First-principles data

crystal  space group  case  method  density of states within about 0.2 eV of the Fermi level [states/eV per atom]
Si₅C₃  R3m  uniaxial strain ε = -1% along [0001]  WC  0.157